Y8BiMn7O24 (P-1) was studied in r²SCAN+U, where its conventional cell volume (40 atoms) equals 473.2 Å³ and its volume per atom equals 11.83 Å³.
Within DFT-r2SCAN, CoBeB (P-62m) is found to have a conventional cell volume of 67.50 Å³ and a number of formula units Z of 3.
In3Ni2CuMg3 (P-62m) was studied in DFT-r2SCAN, where its conventional cell volume (Z = 1) equals 152.6 Å³.
Cd2SeTe (R-3m) was studied in DFT-PBEsol (remark: doubtful), where its conventional cell volume (hexagonal axes, 12 atoms) equals 293.6 Å³.
Within DFT-PBE, Hf3ZrCAs3 (Amm2) is found to have a conventional cell volume of 292.1 Å³ and a number of formula units Z of 2.
In8PAs4Sb3 (R3m) was studied in DFT-r2SCAN, where its conventional cell volume (hexagonal axes, 48 atoms) equals 1470 Å³.
Bi3SbS2Se2Te2 (Cm) was studied in r²SCAN+D3(BJ), where its conventional cell volume equals 592.9 Å³ and its number of atoms in the cell equals 20.
Sc3InN4 (Pmmm) was studied in DFT-PBEsol, where its conventional cell volume equals 92.43 Å³, its number of formula units Z equals 1 and its volume per atom equals 11.55 Å³.